{"compound": "HgB2GeO6", "space_group": "R-3", "system": "-0.75% biaxial strain in the (11-20) plane", "method": "HSE06+BSE", "BSE refractive index at 589 nm": 1.992}